DFT results

Task: estimate the r2SCAN+rVV10 result for BaCa2PuCl8 in P2/m, no. 10.
Answer: cell volume V 362.0 Å³ and number of atoms in the cell 12

Q: What does r2SCAN+rVV10 give for Bi10MnTe7 in C2/m, no. 12?
A: The unit-cell volume is 2441 Å³ and the number of formula units Z is 4.

Q: What does PET-MAD-S 1.6 (machine-learned potential) give for LiTaIrAl in F-43m, no. 216?
A: The volume of the conventional unit cell (Z = 4) is 230.6 Å³ and the volume per atom is 14.41 Å³.

Q: What does MACE-MPA-0 (machine-learned potential) give for Ti2PtNiSi4 in Pm, no. 6?
A: The unit cell volume (Z = 1) is 117.8 Å³.